Simulation summary

Within HSE06, NH4TlCl4 (I41/a) is found to have a theoretical band gap Eg of 3.7 eV.

AgIn2I3 (Pnma) was studied in HSE06, where its theoretical band gap Eg equals 2.4 eV.